First-principles data

ZnGe0.125Si0.875P2 [I-42d], random alloy / r2SCAN meta-GGA / mixing enthalpy ΔH_mix: 0.5 meV per atom / ΔH_mix/[x(1 − x)]: 0.020 eV per shared site / crystal density: 3.51 g/cc / volume expansion relative to Vegard's rule: 0.0 %